Computed values

WMo3Se2S6 [P-6m2, No. 187] by r²SCAN+rVV10 -> formation energy -0.90 eV atom⁻¹
BaSr2Cu2Sc2O5Se2 [I4/mmm, No. 139] by DFT (r2SCAN) -> formation energy -2.65 eV atom⁻¹